## Mn3Co4Al [I4/mmm], (100) surface
r²SCAN results
vacuum work function: 4.54 eV

## cubic Ir3Ge7 [Im-3m, no. 229], (111) surface
r²SCAN results
vacuum work function: 4.41 eV

## tetragonal MgTi4Rh5 [P4/mmm, no. 123], (110) surface, thickness t = 4.4 Å
optB88-vdW results
vacuum work function: 4.03 eV

## trigonal SrAl2Si2 [P-3m1, no. 164], (01-11) surface
r²SCAN results
vacuum work function: 3.46 eV

## PtAg5, (10-10)-cut slab, ~13 Å thick ({11-20} of the parent hexagonal lattice), outermost Ag replaced by Au
GGA-PBEsol results
vacuum work function: 5.14 eV

## orthorhombic Ti5Nb [Amm2, no. 38], (010) surface, thickness t = 6.5 Å
HSE results
vacuum work function: 3.34 eV

## hexagonal ZrTiSn [P-62m, no. 189], (10-10) surface, thickness t = 6.4 Å
r²SCAN results
vacuum work function: 3.86 eV

## tetragonal YScSb [P4/nmm, no. 129], (100) surface, terminated by YScSb over YScSb
r²SCAN results
vacuum work function: 3.42 eV

## monoclinic Ti3Te4 [C2/m, no. 12], (110) surface, thickness t = 3.6 Å
GGA-PBEsol results
vacuum work function: 4.31 eV

## cubic Nb6RuPd [Pm-3, no. 200], (110) surface, terminated by RuPd over 2 Nb
r²SCAN results
vacuum work function: 4.29 eV

## monoclinic Sr3Ir2C [C2/c, no. 15], (111) surface, terminated by Sr over Sr and Sr
r²SCAN results
vacuum work function: 2.29 eV

## trigonal Fe3Co4Ge2 [P-3m1, no. 164], (0001) surface
r²SCAN results
vacuum work function: 3.81 eV

## ScTiIrNi [F-43m], (110) surface, 4.4 Å film
GGA-PBEsol results
vacuum work function: 3.67 eV

## tetragonal In2SbSe [P4/mmm, no. 123], (110) surface, thickness t = 14.8 Å
GGA-PBEsol results
vacuum work function: 4.36 eV

## cubic Hf4N [Pm-3m, no. 221], (111) surface, terminated by 4 Hf over N
r²SCAN results
vacuum work function: 4.51 eV

## orthorhombic Ba2Si (dibarium silicide) [Pnma, no. 62], (010) surface, thickness t = 5.3 Å
GGA-PBEsol results
vacuum work function: 1.99 eV

## monoclinic Mn2Al9 [P2_1/c, no. 14], (001) surface, terminated by Al over 3 Al
r²SCAN results
vacuum work function: 4.04 eV

## monoclinic Ni3Cu7 [C2/m, no. 12], (010) surface, thickness t = 3.5 Å
DFT-LDA results
vacuum work function: 5.22 eV

## C15 NbCo2 [Fd-3m], (111) surface, ending in 3 Co over Nb
r²SCAN results
vacuum work function: 4.95 eV

## orthorhombic Sr2Pd2Ge [Fdd2, no. 43], (010) surface, terminated by Sr over 2 Pd
r²SCAN results
vacuum work function: 2.24 eV

## tetragonal SrGaN [P4/nmm, no. 129], (001) surface
r²SCAN results
vacuum work function: 1.42 eV

## triclinic Ag3AuF12 [P-1, no. 2], (010) surface, terminated by half a layer of F over Ag2F2
r²SCAN results
remark: The work function lies outside the usual range, so it may be wrong
vacuum work function: 7.53 eV

## NaAuIn2 [Cmcm], (001) surface, ending in half a plane of NaAu over In
r²SCAN results
vacuum work function: 3.38 eV

## Ta4Mo3 [R-3m], (0001) surface, 13.1 Å film
optB88-vdW results
vacuum work function: 3.99 eV

## ScFe2 [Fd-3m], (111) surface, ending in Fe over Sc
r²SCAN results
vacuum work function: 3.57 eV

## TiWCu [P4/nmm], (100) surface, ending in TiWCu over TiWCu
r²SCAN results
vacuum work function: 3.94 eV

## orthorhombic Sr2GdO4 [Pbam, no. 55], (100) surface, terminated by Gd over Sr
r²SCAN results
vacuum work function: 3.29 eV

## hexagonal Y5Ge3O [P6_3/mcm, no. 193], (0001) surface, terminated by Y2O over Y3Ge3
r²SCAN results
vacuum work function: 2.19 eV

## B19 TiAu [Pmma, no. 51], (101) surface, terminated by half a layer of Au over Au
r²SCAN results
vacuum work function: 4.55 eV

## hexagonal LaNiGe [P6_3/mmc, no. 194], (11-20) surface, thickness t = 8.2 Å
GGA-PBEsol results
vacuum work function: 3.83 eV

## orthorhombic TiCo6Al5 [Cmmm, no. 65], (010) surface, thickness t = 18.1 Å
HSE results
vacuum work function: 4.91 eV

## cubic PuB6 (plutonium hexaboride) [Pm-3m, no. 221], (110) surface, terminated by half a layer of PuB2 over 2 B
r²SCAN results
vacuum work function: 3.82 eV